Cs2RbSn3I9 (cesium rubidium tin iodide) in P-3m1, trigonal / PET-OMAD-S (machine-learned potential) (remark: doubtful: the cell and its end members may not have kept one structure) / E_mix (ref. CsSnI3 and RbSnI3, both Pm-3m) -0.574 meV atom⁻¹